Computed values

Compound & Symmetry & Method & Remark & Total spin moment [μB per formula unit] \\
\hline
NbNa3Se4 & Fdd2, No. 43 & r²SCAN+rVV10 & - & 0.00 \\
PtMn & P4/mmm & optB86b-vdW & - & 0.00 \\
Nb3Ti2Ge3 & Cmcm, No. 63 & r2SCAN meta-GGA & - & 0.00 \\
H2SiO & Cmcm, No. 63 & r²SCAN+D4 & - & 0.00 \\
Cd2Ba3Li2S6 & R-3m, No. 166 & r²SCAN+rVV10 & - & 0.00 \\
GaBiSr2O6 & R-3, No. 148 & r2SCAN meta-GGA & - & 0.00 \\
SnW3Mn2 & Cmmm, No. 65 & DFT (PBEsol) & another spin order may be lower & 1.85 \\
Cd3Li2GeTe3Se2S & P1, No. 1 & r²SCAN+rVV10 & - & 0.00 \\